Computed values

PdV2O6 (C2/c, monoclinic) was studied in r2SCAN+U+rVV10, where its unit-cell volume (36 atoms) equals 489.2 Å³.

LuOs2Si2 (I4/mmm, tetragonal) was studied in r²SCAN, where its unit-cell volume equals 162.7 Å³ and its number of formula units Z equals 2.

LiZnSb (F-43m) was studied in r²SCAN, where its unit-cell volume equals 244.2 Å³ and its number of atoms in the cell equals 12.

Sr4CuO5 (Cmcm) was studied in r²SCAN, where its unit-cell volume equals 643.2 Å³, its number of atoms in the cell equals 40 and its volume per atom equals 16.08 Å³.

Ag15Au2Ir15S32 (C2/m) was studied in r2SCANh, where its unit-cell volume equals 2516 Å³ and its number of atoms in the cell equals 128.

Within r2SCAN+rVV10, AgAlGeSe4 (I-4, tetragonal) is found to have a unit-cell volume of 347.6 Å³, a number of formula units Z of 2 and a volume per atom of 24.83 Å³.

BiSbOTe2 (Cmc21) was studied in MACE-MPA-0+D3(BJ) (machine-learned potential), where its unit-cell volume equals 537.7 Å³ and its number of formula units Z equals 4.

Within r²SCAN, Y6AsP4Bi (C2/m, monoclinic) is found to have a unit-cell volume (24 atoms) of 589.6 Å³.